Within r²SCAN, Ni₄TmP₂ (#136) is found to have a B0 of 188 GPa.
Within r²SCAN, PtSbS (#198) is found to have a B0 of 109 GPa.